Computed values

Compound  Space group  Theory  Result
Fe2ICl6  No. 15  r2SCAN+U+rVV10  E_hull 119 meV atom⁻¹; density of states at the Fermi level 0.11 per eV per atom; bare Sommerfeld coefficient 2.25 mJ/(mol K²); mass per unit volume 2.70 g cm⁻³; E_form (SOC) -0.818 eV per atom
BaTa4S8  No. 2  r2SCAN+rVV10  E_hull 45 meV atom⁻¹; cohesive energy (E_coh) 6.08 eV per atom; density of states at the Fermi level 0.37 per eV per atom; bare Sommerfeld coefficient 11.4 mJ/(mol K²); mass per unit volume 6.90 g cm⁻³; E_form (SOC) -1.443 eV per atom
YAu2ZnGa2  No. 164  DFT-r2SCAN  E_hull 56 meV atom⁻¹; cohesive energy (E_coh) 3.55 eV per atom; density of states at the Fermi level 0.43 per eV per atom; bare Sommerfeld coefficient 6.06 mJ/(mol K²); mass per unit volume 10.21 g cm⁻³; E_form (SOC) -0.550 eV per atom
Ti5NbGa4  No. 123  DFT-r2SCAN  E_hull 117 meV atom⁻¹; cohesive energy (E_coh) 4.51 eV per atom; density of states at the Fermi level 0.56 per eV per atom; bare Sommerfeld coefficient 13.1 mJ/(mol K²); mass per unit volume 6.32 g cm⁻³